Computed values

Cu2MgSiSe2S2 in Fmm2, holes in the valence band
functional: HSE06 + spin-orbit coupling
maximum PF/τ at 300 K with a Seebeck coefficient of at least 100 μV/K in magnitude: 21 ×10¹⁰ W/(m K² s)